First-principles data

FeNi$_{5}$ [P4/mmm] | EAM (force field) | shear modulus (VRH average): 75.68 GPa | Young's modulus (Voigt–Reuss–Hill average): 197.2 GPa | stiffness matrix element C11: 298.7 GPa | stiffness matrix element C12: 60.43 GPa | stiffness matrix element C13: 141.6 GPa | stiffness matrix element C33: 213.3 GPa
Na$_{2}$TiN$_{2}$ [P-3m1], on the lattice of Cu2TiN2 | PBEsol (remark: doubtful: the result may have an error that comes from the set-up or the analysis) | shear modulus (VRH average): 56.53 GPa | Young's modulus (Voigt–Reuss–Hill average): 146.0 GPa | stiffness matrix element C11: 393.7 GPa | stiffness matrix element C12: 171.1 GPa | stiffness matrix element C13: 118.9 GPa | stiffness matrix element C33: 69.16 GPa
Ta$_{2}$TiBi [Cmcm] | PET-MAD-S 1.6 (machine-learned potential) | shear modulus (VRH average): 32.44 GPa | Young's modulus (Voigt–Reuss–Hill average): 89.11 GPa | ν$_{VRH}$: 0.374 | aggregate compressional wave velocity V$_{P}$: 3.515 km s⁻¹ | aggregate shear-wave velocity V$_{S}$: 1.579 km s⁻¹ | Debye temperature from elastic constants: 196.2 K
Sc2NiAg [P4/mmm] | PET-OMat-S (machine-learned potential) | shear modulus (VRH average): 35.05 GPa | Young's modulus (Voigt–Reuss–Hill average): 92.86 GPa | stiffness matrix element C11: 133.1 GPa | stiffness matrix element C12: 67.39 GPa | stiffness matrix element C13: 69.77 GPa | stiffness matrix element C33: 115.5 GPa
Y$_{2}$NiGa [P4/mmm] | MACE-MPA-0 (machine-learned potential) | shear modulus (VRH average): 34.91 GPa | Young's modulus (Voigt–Reuss–Hill average): 89.69 GPa | stiffness matrix element C11: 112.6 GPa | stiffness matrix element C12: 43.01 GPa | stiffness matrix element C13: 52.24 GPa | stiffness matrix element C33: 104.8 GPa
Al$_{5}$N$_{2}$P$_{3}$ [R3m] | PBEsol | shear modulus (VRH average): 49.26 GPa | Young's modulus (Voigt–Reuss–Hill average): 128.0 GPa | stiffness matrix element C11: 166.9 GPa | stiffness matrix element C12: 67.57 GPa | stiffness matrix element C13: 63.38 GPa | stiffness matrix element C33: 249.1 GPa
Pb$_{3}$SnSeTe$_{3}$ [P4/mmm] | GFN1-xTB (tight binding) | shear modulus (VRH average): 50.95 GPa | Young's modulus (Voigt–Reuss–Hill average): 130.3 GPa | stiffness matrix element C11: 171.5 GPa | stiffness matrix element C12: 141.2 GPa | stiffness matrix element C13: -14.60 GPa | stiffness matrix element C33: 317.9 GPa
Li$_{2}$Na$_{2}$ZrS$_{3}$Se [P1] | PET-OMat-S (machine-learned potential) | shear modulus (VRH average): 8.34 GPa | Young's modulus (Voigt–Reuss–Hill average): 20.35 GPa | ν$_{VRH}$: 0.220 | aggregate compressional wave velocity V$_{P}$: 3.242 km s⁻¹ | aggregate shear-wave velocity V$_{S}$: 1.943 km s⁻¹ | Debye temperature from elastic constants: 212.7 K